Calculated properties

compound  space group  functional  mean interatomic distance between sodium and its 4 nearest neighbouring atoms [angstrom]
LiNa5S3  Imm2  GGA-PBEsol  2.786